DFT results

1. Cu2BeSiTe4 [I-42m]: phonons at Γ and the response to a field (r2SCAN) ε_static as supplied to AMSET 12.1, ħω_po 40 meV
2. ternary skutterudite Rh2Ge3S3 [R-3]: phonons at Γ and the response to a field (r2SCAN) ε_static as supplied to AMSET 19.1, ħω_po 30 meV
3. α-ScO(OH) [Pnma]: phonons at Γ and the response to a field (r2SCAN) ε_static as supplied to AMSET 11.8, ħω_po 78 meV
4. monoclinic La2 O5 Sr2 [C2/c], temperature: 600, bands: hse06, carriers: electrons, doping: 19: phonons at Γ and the response to a field (r2SCAN) ε_static as supplied to AMSET 23.5, ħω_po 56 meV
5. CdZn4Se5 [I-4], temperature: 900, bands: hse06, carriers: electrons, doping: 19: phonons at Γ and the response to a field (r2SCAN) ε_static as supplied to AMSET 9.7, ħω_po 29 meV
6. trigonal Ge1 Sn2 Te3 [P3m1], temperature: 600, bands: hse06, carriers: electrons, doping: 19: phonons at Γ and the response to a field (r2SCAN+rVV10) ε_static as supplied to AMSET 213.1, ħω_po 16 meV
7. Sc6MoO12 [R-3]: phonons at Γ and the response to a field (r2SCAN) ε_static as supplied to AMSET 40.4, ħω_po 76 meV
8. InGaTeSe [R3m], temperature: 600, bands: hse06, carriers: electrons, doping: 19: phonons at Γ and the response to a field (r2SCAN+rVV10) ε_static as supplied to AMSET 10.1, ħω_po 25 meV
9. hexagonal Mg8 N6 Zn1 [P6_3/mcm]: phonons at Γ and the response to a field (r2SCAN) ε_static as supplied to AMSET 13.6, ħω_po 64 meV
10. rhombohedral Al1 Bi1 Cd1 Te1 [R3m], temperature: 600, bands: hse06, carriers: electrons, doping: 19: phonons at Γ and the response to a field (r2SCAN+rVV10) ε_static as supplied to AMSET 13.9, ħω_po 23 meV